| crystal | space group | functional | remark | result |
|---|---|---|---|---|
| PtRhTi2Zn2 | P-6m2, hexagonal | OFR2 | - | unit cell volume (Z = 1) 86.37 Å³ |
| alpha-Si3N4 | P31c | r²SCAN | - | unit cell volume 292.6 Å³; number of formula units Z 4 |
| AgAlAu2 | Cmmm, orthorhombic | r²SCAN | - | unit cell volume (Z = 2) 134.3 Å³ |
| AsCoSn | Pmn21, orthorhombic | r²SCAN | - | unit cell volume (6 atoms) 106.4 Å³; volume per atom 17.74 Å³ |
| Pd5Ti3 | P4/mmm, tetragonal | r²SCAN | - | unit cell volume (8 atoms) 123.2 Å³; volume per atom 15.40 Å³ |
| TiNi2 | Cmcm | HSE06 | - | unit cell volume (12 atoms) 145.3 Å³ |
| HfPtSe8Ti2 | P2/m, monoclinic | r²SCAN+rVV10 | - | unit cell volume 275.1 Å³; number of atoms in the cell 12 |
| Be9H4O7 | I-4m2, tetragonal | r²SCAN+rVV10 | - | unit cell volume 289.6 Å³; number of atoms in the cell 40; volume per atom 7.240 Å³ |
| Zn2Al | I4/mmm | HSE06 | - | unit cell volume (Z = 2) 98.03 Å³ |
| HfPt2S2Se4 | Cm, monoclinic | BEEF-vdW | doubtful: it relaxed to a cell whose proportions differ from the given one's by over 8% | unit cell volume (18 atoms) 441.8 Å³ |
| CGeSi2 | P63mc, hexagonal | r²SCAN | - | unit cell volume 121.8 Å³; number of atoms in the cell 8 |
| CdSn3Sr2Zn4 | P-4m2, tetragonal | r²SCAN | - | unit cell volume 237.2 Å³; number of atoms in the cell 10; volume per atom 23.72 Å³ |
| Zr2HfO6 | I4/mmm | r²SCAN | - | unit cell volume 195.8 Å³; number of atoms in the cell 18 |
| GeHgTe4Tl2 | I-42m, tetragonal | r²SCAN+rVV10 | - | unit cell volume 505.0 Å³; number of formula units Z 2 |
| CaHf7S12 | C2/m, monoclinic | r²SCAN | - | unit cell volume 856.4 Å³; number of atoms in the cell 40 |
| BaGeNi2 | R-3m, rhombohedral | r²SCAN | - | unit cell volume (hexagonal axes) 245.5 Å³; number of atoms in the cell 12 |
| AgAu4GaLa2 | R-3m, rhombohedral | PBE | - | unit cell volume (hexagonal axes, Z = 3) 548.4 Å³; volume per atom 22.85 Å³ |
| C5La2Zr4 | R-3m, rhombohedral | r²SCAN | - | unit cell volume (hexagonal axes) 545.5 Å³; number of atoms in the cell 33 |
| In2NP | P-4m2, tetragonal | PBEsol | - | unit cell volume 80.08 Å³; number of atoms in the cell 4 |
| fluorite-type SiO2 | Fm-3m | HSE06 | - | unit cell volume (12 atoms) 91.63 Å³; volume per atom 7.636 Å³ |
| YNp2CN2 | P4/nmm | r²SCAN | - | unit cell volume (Z = 2) 183.8 Å³ |
| GePd5Sb | P4/mmm, tetragonal | r²SCAN | - | unit cell volume (Z = 1) 113.6 Å³ |
| wurtzite CdSe | P63mc, hexagonal | vdW-DF-C09 | - | unit cell volume 114.1 Å³; number of atoms in the cell 4; volume per atom 28.52 Å³ |
| CaLa3P4 | Pm-3m, cubic | r²SCAN+rVV10 | - | unit cell volume 216.4 Å³; number of atoms in the cell 8; volume per atom 27.05 Å³ |